Mg2Pd3Pt (space group Cmmm) was studied in r²SCAN, where its bulk modulus equals 139 GPa.